Computed values

ScInAl₂O₆ (space group P3̄m1) by DFT-r2SCAN => volume of the unit cell 106.1 Å³, number of formula units Z 1
KCaIrH₆ (space group F4̄3m) by DFT-r2SCAN => volume of the unit cell 425.2 Å³, number of formula units Z 4
Y2Zn2TaN5 (space group P21/m) by r2SCAN+rVV10 => volume of the unit cell (20 atoms) 269.0 Å³, volume per atom 13.45 Å³
Gd4IrNi6Si6 (space group Im-3m) by PBE+U => volume of the unit cell (34 atoms) 532.8 Å³, volume per atom 15.67 Å³
NbAl₂ (space group P6/mmm) by DFT (LDA) => volume of the unit cell (3 atoms) 46.96 Å³
Hf₃N₄ (space group Pnma) by DFT-r2SCAN => volume of the unit cell (28 atoms) 322.3 Å³, volume per atom 11.51 Å³
NiGe₂O₅ (space group P6₃/mmc) by r2SCAN+U => volume of the unit cell (Z = 2) 166.7 Å³, volume per atom 10.42 Å³
KPtF6 (space group R-3) by DFT-r2SCAN => volume of the unit cell (hexagonal axes) 344.6 Å³, number of atoms in the cell 24, volume per atom 14.36 Å³
RbSc2I2F5 (space group I4/mmm) by r2SCAN+rVV10 => volume of the unit cell (Z = 2) 433.6 Å³
In₇P₄As₃ (space group Cm) by PBEsol+D3(BJ) => volume of the unit cell (28 atoms) 732.6 Å³
La₂ZnO₄ (space group I4/mmm) by DFT-PBEsol => volume of the unit cell 200.2 Å³, number of formula units Z 2, volume per atom 14.30 Å³
SbAsSe₃ (space group R3m) by r2SCAN+rVV10 => volume of the unit cell (hexagonal axes, Z = 3) 375.9 Å³